First-principles data

Formula & Space group & Method & Result \\
\hline
Y6Ir2O & P21/c & DFT-r2SCAN & elastic stiffness constant C$_{44}$ 44.7 GPa; elastic stiffness constant C$_{55}$ 22.2 GPa; elastic stiffness constant C$_{66}$ 37.5 GPa; elastic stiffness constant C$_{15}$ -3.0 GPa; elastic stiffness constant C$_{25}$ -3.0 GPa; elastic stiffness constant C$_{35}$ -7.8 GPa \\
monoclinic Zn & C2/m, monoclinic & DFT-r2SCAN & elastic stiffness constant C$_{46}$ 0.5 GPa \\
triclinic ordered Hf$_{0.5}$Ti$_{0.5}$O$_2$ & P$\bar{1}$, triclinic & DFT-r2SCAN & elastic stiffness constant C$_{24}$ 29.9 GPa; elastic stiffness constant C$_{25}$ 21.5 GPa; elastic stiffness constant C$_{26}$ -3.2 GPa; elastic stiffness constant C$_{34}$ -19.8 GPa; elastic stiffness constant C$_{35}$ 33.3 GPa; elastic stiffness constant C$_{36}$ -27.2 GPa \\
monoclinic H1 O6 Sr1 Te1 V1 & P2$_1$/c, monoclinic & DFT-r2SCAN & elastic stiffness constant C$_{44}$ 25.8 GPa; elastic stiffness constant C$_{55}$ 24.6 GPa; elastic stiffness constant C$_{66}$ 24.1 GPa; elastic stiffness constant C$_{15}$ -2.0 GPa; elastic stiffness constant C$_{25}$ 5.6 GPa; elastic stiffness constant C$_{35}$ -2.3 GPa \\
cubic Al1 Pd6 Y12 & Im$\bar{3}$, cubic & DFT-r2SCAN & elastic stiffness constant C$_{11}$ 103 GPa; elastic stiffness constant C$_{12}$ 42.9 GPa; elastic stiffness constant C$_{44}$ 21.4 GPa \\
HoMnSi & Pnma & DFT-r2SCAN & elastic stiffness constant C$_{44}$ 81.8 GPa; elastic stiffness constant C$_{55}$ 43.1 GPa; elastic stiffness constant C$_{66}$ 85.2 GPa \\
monoclinic O6 S2 Ti1 & P2$_1$/c, monoclinic & r2SCAN+U & elastic stiffness constant C$_{44}$ 62.5 GPa; elastic stiffness constant C$_{55}$ 36.9 GPa; elastic stiffness constant C$_{66}$ 41.8 GPa; elastic stiffness constant C$_{15}$ 38.0 GPa; elastic stiffness constant C$_{25}$ 43.4 GPa; elastic stiffness constant C$_{35}$ 27.7 GPa \\
orthorhombic Ca1 Ge1 Pt1 Si1 & Cmcm, orthorhombic & DFT-r2SCAN & elastic stiffness constant C$_{11}$ 135 GPa; elastic stiffness constant C$_{12}$ 67.6 GPa; elastic stiffness constant C$_{13}$ 54.3 GPa; elastic stiffness constant C$_{22}$ 174 GPa; elastic stiffness constant C$_{23}$ 96.5 GPa; elastic stiffness constant C$_{33}$ 142 GPa \\